At the r²SCAN level, TiNbAs in #62 shows a unit cell volume of 200.2 Å³ and a number of formula units Z of 4. At the r²SCAN level, Au3Pb in #225 shows a unit cell volume of 326.8 Å³ and a number of atoms in the cell of 16. According to GGA-PBEsol, MgCdZnHgS4 in #25 has a unit cell volume (8 atoms) of 183.0 Å³. At the r²SCAN level, SrAu4Cd2 in #139 shows a unit cell volume (Z = 2) of 295.0 Å³. According to r2SCAN+SOC, TiPt4Al in #65 has a unit cell volume of 180.2 Å³ and a number of atoms in the cell of 12. According to GGA-PBE, Ba2SrZr3O9 in #65 has a unit cell volume (30 atoms) of 453.6 Å³. At the GGA-PBE level, SnGeO4 in #65 shows a unit cell volume of 133.6 Å³ and a number of atoms in the cell of 12. At the r²SCAN level, SrTmPb in #139 shows a unit cell volume of 407.5 Å³ and a number of atoms in the cell of 12. At the r²SCAN level, Ca3AlN in Pm-3m shows a unit cell volume (5 atoms) of 117.2 Å³ and a volume per atom of 23.45 Å³. According to r2SCAN+rVV10, SrY3Te4 in R3m has a unit cell volume (hexagonal axes) of 740.2 Å³ and a number of atoms in the cell of 24. At the r²SCAN level, LiRhPd3Zn3 in #166 shows a unit cell volume (hexagonal axes) of 323.0 Å³ and a number of atoms in the cell of 24. At the SevenNet-l3i5 (machine-learned potential) level, Sc2ZnPb in #123 shows a unit cell volume of 86.46 Å³ and a number of formula units Z of 1.